DFT results

[hybrid DFT (HSE06)] 4H-SiC, carbon–boron defect pair (C_i–B_C) (remark: B_C–C_i(+2) has rearranged away from the named sites): E_bind ((B_C-C_i) (q = +2) formed from B_C (q = 0) + C_i (q = +2), > 0 is attractive) = 4.39 eV